We ran PBEsol on ZnReO3 [R-3] and found that its lowest zone-centre optic mode frequency (negative when imaginary) is 157.2 1/cm.